Simulation summary

TaRh (Pmma, orthorhombic) by PBEsol → unit-cell volume 185.7 Å³, number of atoms in the cell 12, volume per atom 15.47 Å³
Ag5CuSn2 (Pm, monoclinic) by r2SCAN → unit-cell volume (Z = 1) 144.6 Å³, volume per atom 18.07 Å³
CrB-type CaSi (Cmcm, orthorhombic) by PBEsol → unit-cell volume (Z = 4) 184.2 Å³
ScIn3O6 (P-6m2, hexagonal) by r2SCAN → unit-cell volume 132.1 Å³, number of formula units Z 1